First-principles data

We ran PBE+U on Cs$_4$Co$_3$ZnF$_{12}$ (C2, No. 5) and found that its volume of the unit cell is 676.8 Å³ and its number of formula units Z is 2.
When La$_3$ThO$_6$I (C2/m, No. 12) is calculated with DFT-r2SCAN, the volume of the unit cell is 1820 Å³ and the number of formula units Z is 8.
We ran DFT-HSE06 on Al1 Ga4 In1 La2 Pd2 (Pmm2) and found that its volume of the unit cell is 208.8 Å³ and its number of formula units Z is 1.
We ran DFT-PBE on MoPAs (Cmc2$_1$, No. 36) and found that its volume of the unit cell is 191.7 Å³ and its number of atoms in the cell is 12.
We ran DFT-PBEsol on ordered Rb$_{0.5}$K$_{0.5}$HI$_2$ (I4, No. 79) and found that its volume of the unit cell (48 atoms) is 1687 Å³.
We ran DFT-r2SCAN on Ti7Rh9 (C2/m) and found that its volume of the unit cell is 467.2 Å³ and its number of atoms in the cell is 32.
When Mg$_5$In (Cmmm, No. 65) is calculated with DFT-r2SCAN, the volume of the unit cell is 268.8 Å³, the number of atoms in the cell is 12 and the volume per atom is 22.40 Å³.
When SbO$_2$F (P4$_2$/mmc, No. 131) is calculated with SevenNet-0 (machine-learned potential), the volume of the unit cell is 121.0 Å³ and the number of atoms in the cell is 8.
When K$_5$CuAs$_2$ (R-3m, No. 166) is calculated with DFT-r2SCAN, the volume of the unit cell (hexagonal axes, 24 atoms) is 739.2 Å³ and the volume per atom is 30.80 Å³.
We ran DFT-PBEsol on NiCo$_6$Al (P4/mmm, No. 123) and found that its volume of the unit cell is 85.16 Å³ and its number of formula units Z is 1.
When In$_4$NP$_3$ (Amm2, No. 38) is calculated with PET-MAD-S 1.6 (machine-learned potential), the volume of the unit cell is 366.1 Å³ and the number of atoms in the cell is 16.
When ScAu2 (I4/mmm) is calculated with DFT-HSE06, the volume of the unit cell is 109.9 Å³ and the number of atoms in the cell is 6.
We ran PBEsol+D3(BJ) on Pb$_2$In$_2$O$_5$ (Ima2, No. 46) and found that its volume of the unit cell is 571.5 Å³ and its number of atoms in the cell is 36.
We ran DFT-r2SCAN on α-silver gallium oxide (R-3m, No. 166) and found that its volume of the unit cell (hexagonal axes, 12 atoms) is 144.2 Å³.
When HfSnSe$_4$ (P-3m1, No. 164) is calculated with PBE+D3(BJ), the volume of the unit cell is 150.3 Å³ and the number of formula units Z is 1.
When In$_3$Ga$_2$AlSb$_6$ (P3m1, No. 156) is calculated with DFT-PBEsol, the volume of the unit cell is 378.6 Å³ and the number of atoms in the cell is 12.
When MgGaAlS$_3$Se (Cm, No. 8) is calculated with DFT-r2SCAN, the volume of the unit cell (28 atoms) is 640.5 Å³.
When CuAg$_3$I$_4$ (P-43m, No. 215) is calculated with MACE-MPA-0 (machine-learned potential), the volume of the unit cell (Z = 1) is 274.2 Å³.
When Na$_2$Ag$_3$Br$_5$ (C2/m, No. 12) is calculated with MACE-MPA-0 (machine-learned potential), the volume of the unit cell (Z = 2) is 521.4 Å³ and the volume per atom is 26.07 Å³.
When V2Cr2BP2 (P-62m) is calculated with DFT-PBE, the volume of the unit cell is 245.3 Å³ and the number of atoms in the cell is 21.
When β-Si3N4 (P63/m) is calculated with DFT-PBE, the volume of the unit cell (Z = 2) is 148.8 Å³.
When (N$_2$S$_3$)(AsF$_6$)$_2$ (P1, No. 1) is calculated with r²SCAN+D3, the volume of the unit cell is 267.5 Å³ and the number of atoms in the cell is 19.
We ran DFT-PBEsol on Al$_2$BAs$_3$ (I-4m2, No. 119) (remark: doubtful) and found that its volume of the unit cell is 235.8 Å³ and its number of atoms in the cell is 12.
When Mg13TlPb5 (P3m1) is calculated with DFT-r2SCAN, the volume of the unit cell is 495.1 Å³, the number of formula units Z is 1 and the volume per atom is 26.06 Å³.
We ran DFT-HSE06 on lithium azide (R-3m, No. 166) and found that its volume of the unit cell (hexagonal axes) is 134.0 Å³ and its number of atoms in the cell is 12.
When Sn$_3$ZnO$_4$ (Amm2, No. 38) is calculated with r²SCAN+D3(BJ), the volume of the unit cell (32 atoms) is 547.7 Å³.
We ran DFT (LDA) on YFeB (P4/nmm, No. 129) (remark: doubtful) and found that its volume of the unit cell is 90.60 Å³ and its number of formula units Z is 2.
When ThRu$_2$Si$_2$ (I4/mmm, No. 139) is calculated with PET-OMat-S (machine-learned potential), the volume of the unit cell is 174.0 Å³, the number of atoms in the cell is 10 and the volume per atom is 17.40 Å³.
When NbPt$_4$Se$_8$Te$_2$ (P3m1, No. 156) is calculated with optPBE-vdW, the volume of the unit cell is 357.8 Å³ and the number of formula units Z is 1.
When Ti3Al5 (Pmmm) is calculated with MACE-MPA-0 (machine-learned potential), the volume of the unit cell is 127.6 Å³, the number of formula units Z is 1 and the volume per atom is 15.95 Å³.
We ran DFT-r2SCAN on Sr$_3$Ag$_4$Ge$_4$ (Immm, No. 71) and found that its volume of the unit cell (Z = 2) is 524.7 Å³.
We ran DFT-r2SCAN on MgTaNbO$_6$ (P-42$_1$m, No. 113) and found that its volume of the unit cell is 205.2 Å³, its number of atoms in the cell is 18 and its volume per atom is 11.40 Å³.